Simulation summary

## intermetallic ZrNiPt (Cmcm)
DFT-r2SCAN results
bandwidth of hyperbolic dispersion: 0.00 eV
mean ε2 over 800–2500 nm (interband only, no Drude term): 47

## intermetallic Y3Rh7Cu2 (R-3m)
DFT-r2SCAN results
bandwidth of hyperbolic dispersion: 0.00 eV
mean ε2 over 800–2500 nm (interband only, no Drude term): 65